Simulation summary

## monoclinic yttrium nickelate perovskite
r2SCAN+U results
D_calc: 6.13 g/cm^3
signed distance to the hull of all other phases (positive above): -18 meV atom⁻¹

## Ta2Ni4Al in R-3m
r2SCAN results
D_calc: 11.37 g/cm^3
signed distance to the hull of all other phases (positive above): 115 meV atom⁻¹
cohesive energy (E_coh): 5.75 eV atom⁻¹
total density of states (TDOS) at E_F: 0.67 per eV per atom

## orthorhombic Mo2Nb7 in Immm
r2SCAN results
D_calc: 8.92 g/cm^3
signed distance to the hull of all other phases (positive above): 6 meV atom⁻¹
cohesive energy (E_coh): 6.29 eV atom⁻¹
total density of states (TDOS) at E_F: 1.11 per eV per atom

## Pt3Te in I4/mmm
r2SCAN+D4 results
D_calc: 15.31 g/cm^3
signed distance to the hull of all other phases (positive above): 76 meV atom⁻¹
total density of states (TDOS) at E_F: 0.80 per eV per atom

## MgZn5S3Se3 in P3m1
r2SCAN results
D_calc: 4.375 g/cm^3
avg. NN distance r_NN: 2.386 Å
lattice parameter a: 3.941 Å
unit-cell edge length c: 19.31 Å
mean Mg-site bond distance (CN = 4): 2.431 Å

## a-Ta-Hf-O (cation ratio Ta:Hf = 71:29)
r2SCAN+rVV10 results
remark: a learned potential made the glass
material density: 8.05 g/cm^3

## monoclinic GaInK2Te4 in C2
HSE06 results
D_calc: 4.117 g/cm^3
avg. NN distance r_NN: 2.876 Å
lattice parameter a: 10.38 Å
cell parameter along the b axis: 30.82 Å
unit-cell edge length c: 7.806 Å
conventional unit cell angle β: 131.5 deg

## orthorhombic V12Ta4Ge3C12As3 in Pmm2
r2SCAN results
D_calc: 8.02 g/cm^3
cohesive energy (E_coh): 6.38 eV atom⁻¹
total density of states (TDOS) at E_F: 0.39 per eV per atom

## trigonal W2CuN3 in P-3m1
r2SCAN results
D_calc: 12.22 g/cm^3
signed distance to the hull of all other phases (positive above): 131 meV atom⁻¹
cohesive energy (E_coh): 6.03 eV atom⁻¹

## tetragonal V2MgO4 in I41/a
r2SCAN+U results
D_calc: 4.22 g/cm^3
signed distance to the hull of all other phases (positive above): -32 meV atom⁻¹
expt.: V2MgO4 (spinel, Fd-3m): density 4.246 g/cm³ (X-ray density)

## CdAlSiAs3 in Cc
r2SCAN results
D_calc: 4.60 g/cm^3
signed distance to the hull of all other phases (positive above): 20 meV atom⁻¹
cohesive energy (E_coh): 3.31 eV atom⁻¹

## orthorhombic W5V6Ti in Immm
r2SCAN results
D_calc: 12.1 g/cm^3

## monoclinic VCdCaO3Te in P21
r2SCAN results
D_calc: 5.05 g/cm^3
signed distance to the hull of all other phases (positive above): 78 meV atom⁻¹
cohesive energy (E_coh): 4.90 eV atom⁻¹
total density of states (TDOS) at E_F: 0.09 per eV per atom

## hexagonal FeMn3Ti2 in P63/mmc
r2SCAN results
D_calc: 6.65 g/cm^3
cohesive energy (E_coh): 4.05 eV atom⁻¹
total density of states (TDOS) at E_F: 0.70 per eV per atom

## amorphous copper-tantalum-zirconium alloy (57 at.% Cu, 37 at.% Ta and 6 at.% Zr)
r2SCAN results
remark: a learned potential made the glass; the alloy has partly unmixed
material density: 12.1 g/cm^3

## rhombohedral Ni3Mo2P in R-3m
r2SCAN results
D_calc: 9.34 g/cm^3
signed distance to the hull of all other phases (positive above): -6 meV atom⁻¹
cohesive energy (E_coh): 5.09 eV atom⁻¹
total density of states (TDOS) at E_F: 0.65 per eV per atom
expt.: Ni3Mo2P (MgZn2 type, P63/mmc): density 9.15 g/cm³ (X-ray density, X-ray diffraction)

## Ca6Au in P21/m
r2SCAN results
D_calc: 2.75 g/cm^3
signed distance to the hull of all other phases (positive above): 20 meV atom⁻¹
cohesive energy (E_coh): 2.55 eV atom⁻¹
total density of states (TDOS) at E_F: 0.94 per eV per atom

## trigonal Ce2CH2 in P-3m1
r2SCAN+D4 results
D_calc: 6.37 g/cm^3
total density of states (TDOS) at E_F: 0.788 per eV per atom

## GdYGa2O6 in Pmc21
r2SCAN results
D_calc: 7.20 g/cm^3
signed distance to the hull of all other phases (positive above): 28 meV atom⁻¹
cohesive energy (E_coh): 6.05 eV atom⁻¹

## monoclinic Mn3Li8Si4O15 in Cm
r2SCAN+U results
D_calc: 3.00 g/cm^3
signed distance to the hull of all other phases (positive above): 54 meV atom⁻¹

## monoclinic Al2Cs2SeS3 in Pm
r2SCAN results
D_calc: 2.889 g/cm^3
avg. NN distance r_NN: 2.604 Å
lattice parameter a: 7.355 Å
cell parameter along the b axis: 5.895 Å
unit-cell edge length c: 7.466 Å
conventional unit cell angle β: 118.5 deg

## Ti5C4As in P63/mmc
r2SCAN results
D_calc: 5.30 g/cm^3
signed distance to the hull of all other phases (positive above): 5 meV atom⁻¹
cohesive energy (E_coh): 6.67 eV atom⁻¹
total density of states (TDOS) at E_F: 0.46 per eV per atom

## triclinic Nb8Ba7K8PoS32 in P1
r2SCAN results
D_calc: 3.22 g/cm^3
signed distance to the hull of all other phases (positive above): 21 meV atom⁻¹
cohesive energy (E_coh): 4.60 eV atom⁻¹

## Ni0.75Zn0.25TiO3 in R-3, random solid solution
r2SCAN+U results
D_calc: 5.10 g/cm^3
departure of the cell volume from Vegard's law (positive if larger): 0.0 %